{"compound": "Hf3Ni2Cu3", "space_group": "P-62m", "method": "DFT-r2SCAN", "lightness (L*)": 76, "CIELAB a*": 4, "colour coordinate b*": -3, "C*_ab": 4}
{"compound": "SbAs2P", "space_group": "Pm", "system": "at 600 K", "method": "r2SCAN+rVV10", "wavenumber below which modes carry 50% of the heat in a polycrystal with 100 nm grains [cm-1]": 65, "wavenumber below which modes carry 90% of the heat in a polycrystal with 100 nm grains [cm-1]": 100}